Calculated properties

ErAu2 [No. 139] by HSEsol => unit cell volume 117.8 Å³, number of atoms in the cell 6
Mg3CuGa3Ge2 [P-62m] by DFT (LDA) => volume of the unit cell 152.6 Å³, number of formula units Z 1
Ba2SrMg [No. 99] by DFT (r2SCAN) => unit cell volume 209.8 Å³, number of atoms in the cell 4
YSn [Cmcm] by hybrid DFT (HSE06) => conventional cell volume 218.8 Å³, number of atoms in the cell 8, volume per atom 27.36 Å³
IrBH [Pmmm] by DFT (r2SCAN) => volume of the conventional unit cell (Z = 1) 31.02 Å³
HfNbNi [No. 129] by DFT (r2SCAN) => unit-cell volume (Z = 2) 100.1 Å³
Cd2Zn3SeSTe3 [No. 8] by DFT (PBEsol) => unit cell volume 1093 Å³, number of formula units Z 4
MgZr3Al [Cmcm] by DFT (r2SCAN) => volume of the conventional unit cell 429.4 Å³, number of formula units Z 4, volume per atom 21.47 Å³
Ca4Cu2S5O [No. 12] by DFT (r2SCAN) => unit cell volume (24 atoms) 466.8 Å³
Ca3As2P [No. 189] by DFT (PBEsol) => cell volume (Z = 2) 296.6 Å³, volume per atom 24.72 Å³
In3Al3SbP2As3 [No. 157] by DFT (PBE) => volume of the conventional unit cell 315.9 Å³, number of atoms in the cell 12
CaCN2 [R-3m] by DFT (LDA) => conventional cell volume (hexagonal axes) 165.2 Å³, number of atoms in the cell 12, volume per atom 13.76 Å³
NaEu2InS4 [I-42m] by r2SCAN+rVV10 => cell volume (Z = 2) 355.8 Å³
Rh10SiGe5 [No. 6] by DFT (PBEsol) => conventional cell volume 220.0 Å³, number of formula units Z 1, volume per atom 13.75 Å³
Hf3NbCN3 [No. 38] by PET-OMat-S (machine-learned potential) => volume of the conventional unit cell (16 atoms) 187.7 Å³
HfZrGe2Sb2 [No. 74] by hybrid DFT (HSE06) => cell volume 497.4 Å³, number of formula units Z 4
BiSn4Te5 [No. 87] by r2SCAN+rVV10 => conventional cell volume 639.2 Å³, number of formula units Z 2
Mg3VO4 [No. 13] by DFT (PBEsol) => conventional cell volume (16 atoms) 149.4 Å³
Ba6Zn2MnHfMo2O18 [No. 139] by DFT (r2SCAN) => volume of the conventional unit cell (Z = 2) 798.0 Å³, volume per atom 13.30 Å³
ScGa3O6 [No. 8] by GFN1-xTB (tight binding) => conventional cell volume 215.3 Å³, number of formula units Z 2
Pb2ZnSnTe4 [No. 99] by DFT (r2SCAN) => volume of the conventional unit cell 254.5 Å³, number of formula units Z 1, volume per atom 31.81 Å³
SrAg2S2 [No. 141] by hybrid DFT (HSE06) => volume of the conventional unit cell 486.1 Å³, number of atoms in the cell 20, volume per atom 24.31 Å³
Pb2SbF [No. 123] by RPBE => volume of the unit cell 118.4 Å³, number of formula units Z 1, volume per atom 29.60 Å³
Cd2SSe [P-6m2] by SevenNet-0 (machine-learned potential) => cell volume 90.35 Å³, number of formula units Z 1